Q: What does r2SCAN give for Fe5Pt6Ga (Immm)?
A: The cell volume V is 337.2 Å³ and the number of formula units Z is 2.

Q: What does r2SCAN+U give for Li3MnSbO6 (C2)?
A: The cell volume V is 215.8 Å³, the number of atoms in the cell is 22 and the volume per atom is 9.810 Å³.

Task: estimate the r2SCAN+rVV10 result for K2MnVF6 (R-3).
Answer: cell volume V (hexagonal axes) 420.0 Å³, number of atoms in the cell 30 and volume per atom 14.00 Å³

Q: What does r2SCAN+rVV10 give for Sr2Ni2As2N (C2/m)?
A: The cell volume V (14 atoms) is 260.1 Å³.